IrCo₂PtAl₄ (R3̄m) was studied in HISS (remark: doubtful), where its unit cell volume (hexagonal axes) equals 314.7 Å³ and its number of atoms in the cell equals 24.
S (P21212) was studied in rev-vdW-DF2, where its unit cell volume equals 416.3 Å³, its number of atoms in the cell equals 16 and its volume per atom equals 26.02 Å³.
Within PBEsol, CrFeCoSi (F4̄3m) is found to have a unit cell volume (Z = 4) of 172.6 Å³.
HgS (P3m1) was studied in r2SCAN, where its unit cell volume (40 atoms) equals 1047 Å³.
Within optB88-vdW, Cs₂TiBrI₂Cl₃ (Cm) is found to have a unit cell volume of 636.8 Å³ and a number of formula units Z of 2.
Na₂Pt (Fm3̄m) was studied in HSE06, where its unit cell volume equals 314.5 Å³ and its number of formula units Z equals 4.
Within SevenNet-0 (machine-learned potential), YAl₂ScO₆ (P1) is found to have a unit cell volume (Z = 2) of 229.6 Å³.
Within r2SCAN, ScMnCoRu (F4̄3m) is found to have a unit cell volume of 232.0 Å³ and a number of formula units Z of 4.
Within HSE12s, HfTiNbN₃ (I4mm) is found to have a unit cell volume of 126.5 Å³ and a number of formula units Z of 2.
W2Ru5Al (Amm2) was studied in HSE12, where its unit cell volume equals 221.7 Å³ and its number of formula units Z equals 2.
Within PBEsol, MgHfZn₂ (Pmmn) is found to have a unit cell volume of 141.3 Å³, a number of formula units Z of 2 and a volume per atom of 17.66 Å³.
PtPd₂Cd (Cmmm) was studied in SOGGA, where its unit cell volume (8 atoms) equals 123.2 Å³.
Bi₂TeO₆ (Cmce) was studied in r2SCAN, where its unit cell volume (Z = 4) equals 482.7 Å³.
SnI₃ (R3̄) was studied in r²SCAN+rVV10, where its unit cell volume (hexagonal axes) equals 955.9 Å³ and its number of formula units Z equals 6.
C₈H₇PO₂ (P2₁) was studied in r²SCAN+D3(BJ), where its unit cell volume (36 atoms) equals 384.0 Å³.
TiMo₂Se₂Te₄ (P3m1) was studied in rVV10, where its unit cell volume equals 232.5 Å³ and its number of formula units Z equals 1.
Na₃SbSe₃ (P2₁3) was studied in PBE, where its unit cell volume (Z = 4) equals 749.2 Å³.
Within r2SCAN, Cs₂LiYF₆ (Fm3̄m) is found to have a unit cell volume (Z = 4) of 681.2 Å³.
Within r2SCAN, CeHf2O6 (Pca21) is found to have a unit cell volume (Z = 4) of 431.3 Å³ and a volume per atom of 11.98 Å³.
NiAu₄Cu₂ (I4/mmm) was studied in PBEsol, where its unit cell volume (14 atoms) equals 216.2 Å³ and its volume per atom equals 15.44 Å³.
Within LDA, SrMgZnN₂ (I4mm) is found to have a unit cell volume of 153.6 Å³ and a number of atoms in the cell of 10.
Within HSE06+D3(BJ), sphalerite-type cadmium selenide is found to have a unit cell volume (8 atoms) of 221.8 Å³ and a volume per atom of 27.73 Å³.
Within PET-MAD-S 1.6 (machine-learned potential), LaPt₃Au (Imm2) is found to have a unit cell volume (10 atoms) of 197.3 Å³.
ReRu (Pm3̄m) was studied in SevenNet-l3i5 (machine-learned potential), where its unit cell volume (2 atoms) equals 28.78 Å³.
Within r²SCAN+U, TlMnF₄·H₂O (C2/c) is found to have a unit cell volume (Z = 8) of 910.1 Å³ and a volume per atom of 12.64 Å³.
Within r2SCAN, K₂HfH₆ (P6̄2m) is found to have a unit cell volume of 112.6 Å³, a number of atoms in the cell of 9 and a volume per atom of 12.51 Å³.
Within PBEsol, Au₅Zn₂Al₂ (C2/m) is found to have a unit cell volume (Z = 2) of 295.5 Å³.
Within vdW-DF2, Y₂SiAlC (P4/mmm) is found to have a unit cell volume of 99.83 Å³ and a number of formula units Z of 1.
Ga2AlTe4 (Aem2) was studied in PET-OMat-S (machine-learned potential), where its unit cell volume (Z = 4) equals 942.9 Å³.
Within r²SCAN+rVV10, LaCuSe₂ (P2/m) is found to have a unit cell volume (Z = 2) of 202.9 Å³.
Within PBEsol, Ta8Ni3Pt (P422) is found to have a unit cell volume (Z = 1) of 188.9 Å³.
Within r²SCAN-L, Hf₂CuIr (Fm3̄m) is found to have a unit cell volume (16 atoms) of 275.6 Å³ and a volume per atom of 17.23 Å³.